Computed values

Formula & Symmetry & System & Theory & Remark & Result \\
\hline
Ga2CoIO8 & Cmmm & - & r2SCAN shifted to the HSE06 gap & - & n_a(589 nm) 2.30; refractive index for 589 nm light polarised parallel to the b-axis 2.13; refractive index n_c at 589 nm 2.39 \\
CuBi2SbO6 & P21/c & Si_Sb & r2SCAN with HSE06 band edges & further charges may be stable & transition level ε(0/-) measured from the VBM 0.68 eV; transition level ε(0/-) measured down from the CBM 2.19 eV \\
BAl3P3As & P3m1 & - & r2SCAN+D3(BJ) & - & hole effective mass (harmonic mean over directions) 0.354 m₀ \\
Sm3CeN4 & Cmmm & - & HSE06 & 4f levels left out & calculated band gap 0.00 eV \\
Ti3Te4 & P63/m & - & r2SCAN+rVV10 & - & magnetisation μ_0M 0.030 T; spin polarization at the Fermi level -30 % \\
ZnCdTeSe & R3m & electron carriers & HSE06 with spin–orbit coupling & - & Seebeck coefficient S at room temperature and doping concentration 1e+18 cm⁻³ -227 μV K⁻¹; Seebeck coefficient S at room temperature and doping concentration 1e+19 cm⁻³ -79 μV K⁻¹; Seebeck coefficient S at room temperature and doping concentration 1e+20 cm⁻³ -22 μV K⁻¹ \\
BeCdTe2 & I-42d & Cd_Te & r2SCAN+rVV10 with HSE06 band edges & - & transition level ε(2+/+) measured from the VBM 0.90 eV; transition level ε(2+/+) measured down from the CBM 1.84 eV; transition level ε(+/0) measured from the VBM 1.11 eV; transition level ε(+/0) measured down from the CBM 1.63 eV; transition level ε(0/-) measured from the VBM 1.73 eV; transition level ε(0/-) measured down from the CBM 1.01 eV \\
Co2Mn & Fd-3m & - & r2SCAN & - & EFG tensor eigenvalue V_zz for Mn 0.00 ×10²¹ V/m²; EFG tensor eigenvalue V_zz for Co -2.04 ×10²¹ V/m²; η_Q(Co) 0.00; absolute value of the nuclear quadrupole coupling constant of cobalt 20.7 MHz; Co NQR frequency ν_NQR (highest line) 4.44 MHz \\
AgTlTeO3 & Iba2 & XPS Te 3d signal, reference: NiTe2, in space group 164 & r2SCAN & - & E_B measured from E_VBM 574.64 eV; core-level binding energy shift 2.02 eV; ΔBE (initial-state contribution) 0.17 eV; screening contribution to ΔE_B 1.84 eV \\
InSiTe3(0001)/Ba2TiO4(010) & - & - & r2SCAN+rVV10 & - & work of separation (WoS) 0.255 J m-2; shortest distance across the interface 3.05 Å; interfacial dipole shift 0.504 eV \\
PbInTi4N2 & P-6m2 & - & PET-MAD-S 1.6 (machine-learned potential) & - & C44 59.13 GPa; isotropic Poisson ratio (VRH) 0.266; polycrystalline longitudinal elastic wave velocity v_l 5.102 km s⁻¹; v_t (polycrystal) 2.881 km s⁻¹; elastic Debye temperature θ_D 387.9 K \\
SrMg5Pb2O & Cm & - & PBEsol & - & ρ_calc 5.343 g/cm³; average distance from each atom to its closest neighbor 2.432 Å; unit-cell parameter a 11.61 Å; cell length b 6.497 Å; unit-cell edge length c 5.278 Å; β (conventional cell) 93.15 ° \\
Ga2Rh3Y & P6/mmm & - & r2SCAN & - & calculated band gap 0.00 eV \\
RhMg6Sb2 & P-62m & - & r2SCAN & - & N(E_F) 0.36 per eV per atom \\
YHfB4 & Pmmm & - & SevenNet-l3i5 (machine-learned potential) & - & V/N 10.9 A^3/atom \\
a-O-Al (40 at.% Al, balance O) & - & Na_Al, ⟨…⟩ over sites & r2SCAN & the same calculation in HSE06 failed its lab check; a learned potential made the glass & transition level ε(0/-) measured from the VBM 0.48 eV; transition level ε(-/2-) measured from the VBM 0.78 eV; transition level ε(0/2-) measured from the VBM 0.63 eV \\
InCa2N & Cmcm & hole transport & r2SCAN with spin–orbit coupling & The undoped crystal's own electrons and holes change the coefficient by 10 μV/K or more up to 10²¹ per cm³ at 300 K, up to 10²¹ at 600 K and up to 10²¹ at 900 K, and the second set's often at heavier doping and lower temperature too. Those values hang on the overlap, and on giving electrons and holes the same relaxation time. r2SCAN can close a real gap. HSE06 gives these bands no gap & Seebeck coefficient S at room temperature and doping concentration 1e+18 cm⁻³ 12 μV K⁻¹; Seebeck coefficient S at room temperature and doping concentration 1e+19 cm⁻³ 12 μV K⁻¹; Seebeck coefficient S at room temperature and doping concentration 1e+20 cm⁻³ 12 μV K⁻¹ \\
BaSb2Se4 & P21/c & Se_Sb, Wyckoff 4e, fractional coordinates (0.01, 0.51, 0.36), defect formation energy minimized over allowed chemical potentials & r2SCAN+rVV10 with HSE06 band edges & further charges may be stable & formation energy with the Fermi level at midgap 0.55 eV \\
Ni2Co5Fe & I4/mmm & - & r2SCAN & - & modulus of rigidity 69.8 GPa; E-modulus 188 GPa; transverse contraction ratio 0.35; ρ_calc 8.96 g/cm³; bulk modulus −V(∂P/∂V) 205 GPa; universal anisotropy index A^U 4.2 \\
OsNa3K2O6 & C2/m & - & HSE06 & - & largest unsigned sphere-projected magnetic moment among osmium sites 0.42 μ_B \\
hexagonal BN & - & Si_N & the study of a defect (r2SCAN+rVV10, against HSE06's band edges, with one trapped carrier's self-interaction removed) & - & energy of formation of the defect with the Fermi energy at the gap centre, in the growth limit that favours it 6.43 eV \\
RuAsP & P2/m & S_P, 25% S doping & HSE06 & - & calculated HOMO-LUMO gap 0.000 eV \\
BaCuAsO4F & P212121 & - & r2SCAN+U & - & MFP above which phonons contribute half of κ_L at room temperature from the Boltzmann transport equation with r²SCAN+U 18.9 nm; 4-phonon to total scattering rate ratio τ_4ph⁻¹/τ_tot⁻¹ for heat-carrying modes (phonon BTE, r2SCAN+U, 300 K) 13.3 % \\
Ti5K2N7 & R-3m & - & r2SCAN & with most of the surface rearranged & Wulff-averaged surface energy 0.88 J m-2; Wulff area fraction of the main facet family 64 %; flatness of the Wulff construction 1.58; elongation ratio of the Wulff shape 1; sphericity of the equilibrium crystal shape 0.82; energy of formation of a 5 nm nanocrystal -1.388 eV atom⁻¹ \\